Simulation summary

r2SCAN+rVV10 gives C8H8CoN4O2S2 in P2_1/c a magnitude of the O quadrupole coupling constant of 15.7 MHz, a highest zero-field quadrupole resonance frequency of the O nuclei of 4.48 MHz, a principal component of the electric field gradient at the sulfur site of 21.0 ×10²¹ V/m², a quadrupole asymmetry parameter for sulfur of 0.23, a magnitude of the S quadrupole coupling constant of 35.2 MHz and a highest zero-field quadrupole resonance frequency of the S nuclei of 17.8 MHz.

r2SCAN+rVV10 predicts that Ag(001) on a Ti-terminated 211 MAX-type Ti2SnC(0001) substrate has a work of separation of 3.36 J m-2, a min(W_sep, 2γ_metal) of 2.59 J m-2, an equilibrium contact angle of 0 degrees and a film–substrate separation of 2.32 Å.